- O19 Ta6 Te2 [P6_3/m, no. 176], Te_i defect, in the growth that favours it most: r²SCAN+rVV10 with HSE06 band edges (remark: further charges may be stable) formation energy with Fermi level at valence band top (charge +4) -6.88 eV, formation energy with Fermi level at valence band top (charge +3) -4.61 eV, formation energy with Fermi level at valence band top (charge +2) -2.63 eV, formation energy with Fermi level at valence band top (charge +1) 0.28 eV, formation energy with Fermi level at valence band top (charge 0) 2.81 eV, formation energy with Fermi level at valence band top (charge -1) 5.52 eV